Computed values

compound & symmetry & theory & remark & result \\
\hline
LiHCO$_{3}$·H$_{2}$O & P1 & r²SCAN+rVV10 & - & magnetic moment per formula unit 0.00 μB \\
Ba$_{2}$YbPt$_{2}$ & Immm & r2SCAN & the magnetic order is undecided & magnetic moment 0.00 μB per formula unit \\